Computed values

With r²SCAN+rVV10, harmonic, at constant volume, we obtain for rhombohedral ordered Cd₀.₅Zn₀.₅Te [R3m] a harmonic heat capacity at 298 K by r2SCAN of 48.4 J/(mol K).
Calculations on tetragonal AgThNTe [P4/nmm] with r²SCAN, harmonic, at constant volume yield a harmonic heat capacity at 298 K by r2SCAN of 90.4 J/(mol K).
With r²SCAN, harmonic, at constant volume, we obtain for tetragonal LaAuAl₃ [I4mm] (element: Au) a harmonic heat capacity at 298 K by r2SCAN of 114.5 J/(mol K).